Calculated properties

Zr2Al2O7 glass, Pt_Al, mean over sites by HSE06 hybrid DFT (remark: this method missed its lab check; a learned potential made the glass; only 2 of 6 sites gave a value) → vertical level above valence band (charge -1 to -2) 5.63 eV, vertical level below conduction band (charge -1 to -2) -0.33 eV
amorphous Si4O5N2, O vacancy, mean over sites by HSE06 hybrid DFT (remark: this method missed its lab check in oxides; a learned potential made the glass; HSE06 spreads holes too much in silica; only 1 of 6 sites gave a value) → vertical level above valence band (charge +1 to +2) -1.10 eV, vertical level below conduction band (charge +1 to +2) 6.18 eV, vertical level above valence band (charge 0 to -1) 6.68 eV, vertical level below conduction band (charge 0 to -1) -0.73 eV
LaAlO3 glass, Nb_Al, mean over sites by HSE06 hybrid DFT (remark: this method missed its lab check; a learned potential made the glass) → vertical level above valence band (charge +2 to +1) 4.85 eV, vertical level below conduction band (charge +2 to +1) 0.41 eV, vertical level above valence band (charge +1 to +2) 2.00 eV, vertical level below conduction band (charge +1 to +2) 3.27 eV, vertical level above valence band (charge 0 to +1) 2.80 eV, vertical level below conduction band (charge 0 to +1) 2.46 eV
amorphous AlN, Hf on Al's site, mean over sites by HSE06 hybrid DFT (remark: this method missed its lab check in oxides; a learned potential made the glass; only 2 of 6 sites gave a value) → vertical level above valence band (charge -1 to 0) 2.29 eV, vertical level below conduction band (charge -1 to 0) 1.25 eV